DFT results

At the Boltzmann equation in the hybrid HSE06 level, In3GaP4 (P-43m) shows a share of the lattice thermal conductivity that is tunnelling between modes at 300 K by the Boltzmann equation in HSE06 of 0.00 %, a ratio of the best direction's lattice thermal conductivity to the worst's at 300 K by the Boltzmann equation in HSE06 of 1.00, a lattice thermal conductivity in its worst direction at 300 K by the Boltzmann equation in HSE06 of 54.57 W/(m K), a mean width of the phonons, as a share of their frequency, in HSE06 at 300 K of 0.3 % and a mean lattice thermal conductivity in HSE06 at 300 K of 54.57 W/(m K).